r2SCAN run on cubic KSrPd4 (space group F-43m, #216) finished: wavelength (dip in reflectance) = 580 nm, reflectance (dip in reflectance) = 50 %
r2SCAN+rVV10 run on tetragonal Tl5Hg2I4Br5 (space group I4/mcm, #140) finished: vibrational free energy (50 K) = 8 meV/atom, vibrational free energy (100 K) = -5 meV/atom, vibrational free energy (200 K) = -49 meV/atom, vibrational free energy (298 K) = -104 meV/atom, vibrational free energy (600 K) = -318 meV/atom, vibrational free energy (1000 K) = -662 meV/atom
r2SCAN run on tetragonal Y2Ge2O7 (space group P43212, #96) finished: bulk over shear modulus = 2.42, longitudinal sound speed = 6.75 km/s, transverse sound speed = 3.48 km/s, mean sound speed = 3.90 km/s, Debye temperature = 493 K, minimum lattice thermal conductivity = 1.4 W/(m K)
r2SCAN run on monoclinic CoRuAs4 (space group P2/m, #10), 99Ru Mössbauer spectrum finished: isomer shift against Ru metal (Ru) = -0.41 mm/s, quadrupole coupling (Ru) = 1.22 mm/s, field gradient Vzz (Ru) = 15.8 ×10²¹ V/m², field gradient's asymmetry (Ru) = 0.82
r2SCAN run on Sc2ZrCu9 (space group R-3m) finished: states at the Fermi level per eV per atom of its element (Sc 3d) = 1.25, states at the Fermi level per eV per atom of its element (Zr 4d) = 2.25, states at the Fermi level per eV per atom of its element (Cu 3d) = 0.19
r2SCAN+rVV10 run on tetragonal KInTe2 (space group I4/mcm, #140) finished: bulk over shear modulus = 1.55, longitudinal sound speed = 2.84 km/s, transverse sound speed = 1.67 km/s, mean sound speed = 1.85 km/s, Debye temperature = 170 K, minimum lattice thermal conductivity = 0.33 W/(m K)
r2SCAN run on rhombohedral ZnO (space group R3m, #160), at a temperature of 300 K finished: lattice thermal conductivity within one 100 nm grain (a) = 19 W/(m K), lattice thermal conductivity within one 100 nm grain (b) = 19 W/(m K), lattice thermal conductivity within one 100 nm grain (c) = 18 W/(m K)
HSE06 run on monoclinic K2CdGeS4 (space group C2, #5) finished: lowest optical phonon at the zone centre (negative if imaginary) = 58.82 cm⁻¹